First-principles data

In2Ti5 in C2/m by r2SCAN meta-GGA -> C44 101 GPa, C55 44.3 GPa, C66 81.5 GPa, C15 -8.8 GPa, C25 -19.1 GPa, C35 9.7 GPa
SnClBr in Pnma, neutral Sn vacancy, 24-atom cell, from the pure elements by MACE-MPA-0 (machine-learned potential) (remark: doubtful: it includes the strain energy of another functional's geometry) -> defect formation energy 2.38 eV
Li3FeB2O6 in P-1 by HSE06 hybrid DFT -> largest absolute integrated magnetization in any Fe atomic sphere 3.83 μB, largest absolute integrated magnetization in any O atomic sphere 0.12 μB
CaAsP2 in P-1, at 600 K by r2SCAN meta-GGA -> median mean free path of heat carriers 14 nm, median phonon group velocity (heat-carrying modes) 3.0 km s⁻¹, median heat-carrier lifetime 4.3 ps
CuSbS3 in R-3, valence-band holes by r2SCAN + SOC (remark: The undoped crystal's own electrons and holes change the coefficient by 10 μV/K or more up to 10¹⁸ per cm³ at 300 K, up to 10¹⁹ at 600 K and up to 10²⁰ at 900 K, and the second set's often at heavier doping and lower temperature too. Those values, of which some even have their sign reversed, hang on the gap, and on giving electrons and holes the same relaxation time. r2SCAN usually makes a gap too narrow. HSE06 gives these bands a gap of 0.86 eV) -> peak thermoelectric power factor per relaxation time at 300 K 21 ×10¹⁰ W/(m K² s), peak thermoelectric power factor per relaxation time at 600 K 48 ×10¹⁰ W/(m K² s), peak thermoelectric power factor per relaxation time at 900 K 73 ×10¹⁰ W/(m K² s)
HfTi2CN2 in I4/mmm by DFT (PBEsol) -> stiffness matrix element C33 644.1 GPa, stiffness matrix element C44 178.0 GPa, Poisson's ratio (Voigt–Reuss–Hill average) 0.212, aggregate compressional wave velocity VP 8.004 km s⁻¹, aggregate shear-wave velocity VS 4.836 km s⁻¹, θD from the mean sound velocity 730.3 K
β-dipotassium ditelluride by r2SCAN+rVV10 shifted to the HSE06 gap -> index of refraction at 589 nm for light polarized perpendicular to the c-axis 2.00, nc(589 nm) 3.24
SnPb7Te8 in Fm-3m, free carriers (electrons) by HSE06 + SOC -> peak thermoelectric power factor per relaxation time at 300 K 5.7 ×10¹⁰ W/(m K² s), peak thermoelectric power factor per relaxation time at 600 K 23 ×10¹⁰ W/(m K² s), peak thermoelectric power factor per relaxation time at 900 K 53 ×10¹⁰ W/(m K² s)
InAgLa2Se5 in Pnma by r2SCAN+rVV10 -> average electron effective mass 0.43 m_e
La3SrTe4 in Pm-3m by r2SCAN+rVV10 -> shear modulus G 28 GPa, Young's modulus of elasticity 71 GPa
SnCsSeS2 in P-1 by r2SCAN+rVV10 -> computed minimum direct energy gap 2.00 eV
RhOF in Pmmn by r2SCAN+rVV10 -> convex hull distance ΔE_hull 65 meV atom⁻¹, cohesive energy of the solid 4.46 eV/atom, crystal density 6.71 g/cm³